Q: What does r²SCAN+rVV10 give for I4/mmm SrGa4(103) on P4/nbm BaAl2Te4(100) (remark: this method failed a lab check: work of separation)?
A: The work of separation is 0.483 J/m².

Task: estimate the r²SCAN+rVV10 result for the ZrMo₂(111) [Fd3̄m]/W₂C(010) [Pbcn] interface.
Answer: work of separation 5.44 J/m², shortest distance across 2.13 Å and contact potential 0.05 eV

Task: estimate the r²SCAN+rVV10 result for the TiB(101) [Pnma]/Ru₅Si₃(110) [Pbam] interface.
Answer: work of separation 5.46 J/m², shortest distance across 2.08 Å and contact potential -1.39 eV

Q: What does r²SCAN+rVV10 give for Au(001) on top of Al-terminated AlB₂(101̄4) (remark: this method failed its lab check)?
A: The work of separation is 2.87 J/m², the work of adhesion (at most twice the metal's surface energy) is 2.79 J/m² and the contact angle is 0 degrees.

Q: What does r²SCAN+rVV10 give for F-43m CdSe(110) on C2/m As2Te3(201)?
A: The work of separation is 0.26 J/m², the shortest distance across is 3.00 Å and the interface dipole is 0.46 eV.

Task: estimate the r²SCAN+rVV10 result for Be(0001) on top of LaAlO₃(101̄4) (remark: this method failed its lab check).
Answer: work of separation 1.19 J/m², work of adhesion (at most twice the metal's surface energy) 1.19 J/m² and contact angle 114 degrees

Q: What does r²SCAN+rVV10 give for the Au(110) [Fm3̄m]/BaSnO₃(110) [Pm3̄m] interface, fit 2 (remark: this method failed a lab check: work of separation)?
A: The work of separation is 1.29 J/m².

Task: estimate the r²SCAN+rVV10 result for the ZnO(0001)B [P6₃mc]/GaN(111)A [F4̄3m] interface.
Answer: work of separation 4.69 J/m², shortest distance across 1.89 Å and interface dipole 0.124 eV

Q: What does r²SCAN+rVV10 give for Pbca HfO2(010) on I4/mmm KrF2(101)?
A: The work of separation is 1.89 J/m², the shortest distance across is 1.92 Å and the interface dipole is -0.96 eV.

Task: estimate the r²SCAN+rVV10 result for the Au(111) [Fm3̄m]/Sb₂Te₂Se(0001) [R3̄m] interface (remark: this method failed a lab check: work of separation).
Answer: work of separation 0.671 J/m²

Q: What does r²SCAN+rVV10 give for Sr(111) on C(0001) (graphite structure) (remark: this method failed its lab check)?
A: The work of separation is 0.92 J/m², the work of adhesion (at most twice the metal's surface energy) is 0.86 J/m² and the contact angle is 0 degrees.

Task: estimate the r²SCAN+rVV10 result for the Co(110) [Fm3̄m]/AlInAs₂(100) [P4̄m2] [zincblende (110)] interface (remark: this method failed a lab check: work of separation).
Answer: work of separation 2.78 J/m²

Q: What does r²SCAN+rVV10 give for I4/m Ba2CaWO6(101) on P63/mmc LiO(0001)?
A: The work of separation is 1.70 J/m², the shortest distance across is 1.80 Å and the interface dipole is 0.531 eV.

Task: estimate the r²SCAN+rVV10 result for the BaO(100) [Fm3̄m]/Si₃N₄(101̄0) [P31c] interface.
Answer: work of separation 2.38 J/m², shortest distance across 1.58 Å and interface dipole -1.35 eV

Task: estimate the r²SCAN+rVV10 result for the Rh(111) [Fm3̄m]/MoSi₂(001) [I4/mmm] interface.
Answer: work of separation 5.12 J/m², shortest distance across 2.27 Å and contact potential 0.636 eV

Q: What does r²SCAN+rVV10 give for CuAu(101) on top of Ta-terminated tungsten carbide-type TaN(0001)?
A: The work of separation is 4.43 J/m², the work of adhesion (at most twice the metal's surface energy) is 2.81 J/m², the contact angle is 0 degrees and the spacing is 2.23 Å.

Q: What does r²SCAN+rVV10 give for I-42m Zr3GeO8(001) on Cmc21 Si2N2O(110)?
A: The work of separation is 2.69 J/m², the shortest distance across is 1.66 Å and the interface dipole is -0.539 eV.

Task: estimate the r²SCAN+rVV10 result for Fm-3m BaS(100) on I4/mmm Ca4Sb2O(001).
Answer: work of separation 1.06 J/m², shortest distance across 2.87 Å and interface dipole -1.14 eV

Q: What does r²SCAN+rVV10 give for Sb(0001) on PtCoO2(01−12) (delafossite structure) (remark: this method failed its lab check)?
A: The work of separation is 0.87 J/m² and the contact angle is 0 degrees.

Q: What does r²SCAN+rVV10 give for the La(0001) [P6₃/mmc]/PbF₂(111) [Fm3̄m] interface (remark: this method failed a lab check: work of separation)?
A: The work of separation is 4.73 J/m².

Task: estimate the r²SCAN+rVV10 result for the RbO(011) [Immm]/K₂Pt(110) [Fm3̄m] interface.
Answer: work of separation 0.24 J/m², shortest distance across 2.63 Å and interface dipole -0.85 eV

Q: What does r²SCAN+rVV10 give for the YGe(111) [Cmcm]/YSi(111) [Cmcm] interface?
A: The work of separation is 2.52 J/m², the shortest distance across is 2.56 Å and the contact potential is 0.0800 eV.

Task: estimate the r²SCAN+rVV10 result for the Ar(110) [Fm3̄m]/GdTaO₄(001) [P2/c] interface.
Answer: work of separation 0.159 J/m², shortest distance across 3.19 Å and interface dipole -0.497 eV

Q: What does r²SCAN+rVV10 give for the BP(110) [F4̄3m]/AcCl₃(112̄0) [P6₃/m] interface?
A: The work of separation is 0.27 J/m², the shortest distance across is 1.94 Å and the interface dipole is 0.37 eV.

Task: estimate the r²SCAN+rVV10 result for Fd-3m YIr2(111) on P63/mmc Ru(0001).
Answer: work of separation 4.01 J/m², shortest distance across 2.59 Å and contact potential -1.63 eV

Task: estimate the r²SCAN+rVV10 result for the PtCoO₂(011̄2) [R3̄m]/TaN(101̄0) [P6̄m2] interface.
Answer: work of separation 2.61 J/m², shortest distance across 1.99 Å and contact potential -0.228 eV

Q: What does r²SCAN+rVV10 give for the Cs(110) [Im3̄m]/Hf₂Si(211) [I4/mcm] interface?
A: The work of separation is 0.783 J/m², the shortest distance across is 3.62 Å and the contact potential is -2.14 eV.

Task: estimate the r²SCAN+rVV10 result for the Nb₃Ge(111) [Pm3̄n]/HfSe₂(0001) [P3̄m1] interface (remark: this method failed a lab check: work of separation).
Answer: work of separation 1.60 J/m²

Task: estimate the r²SCAN+rVV10 result for P-3m1 PtSe2(0001) on Cmcm HfSi2(001).
Answer: work of separation 0.77 J/m², shortest distance across 2.23 Å and contact potential 0.49 eV

Task: estimate the r²SCAN+rVV10 result for the WSe₂(0001) [P6₃/mmc]/GeSe(100) [Pnma] interface.
Answer: work of separation 0.38 J/m², shortest distance across 3.43 Å and interface dipole -0.05 eV

Q: What does r²SCAN+rVV10 give for the ScPd₃(111) [Pm3̄m]/Al(111) [Fm3̄m] interface?
A: The work of separation is 3.89 J/m², the shortest distance across is 2.53 Å and the contact potential is 0.395 eV.

Q: What does r²SCAN+rVV10 give for P63/mmc AuSn(10-11) on P63/mmc Ru(0001), fit 4?
A: The work of separation is 3.07 J/m², the shortest distance across is 2.59 Å and the contact potential is -0.725 eV.